DFT results

[r²SCAN] Rh9PdPt2 (P4/mmm): total magnetic moment per atom = 0.18 Bohr magnetons per atom
[r²SCAN] Ru₂Pd₈Ga (C2/m): density of states within about 0.4 eV of the Fermi energy = 1.053 states/eV per atom
[r2SCAN+rVV10] MgHgSb₂ (P2₁/c): ρ_calc = 6.83 g/cc, energy above the convex hull of competing phases = 78 meV per atom, atomization energy per atom = 2.15 eV/atom
[r2SCAN+rVV10] P63mc ZnO(10-10) on Pna21 MgGeN2(100), fit 2: work of separation W_sep = 3.16 J m-2, smallest cross-interface atomic separation = 1.86 angstrom, interface dipole (ID) = 0.112 eV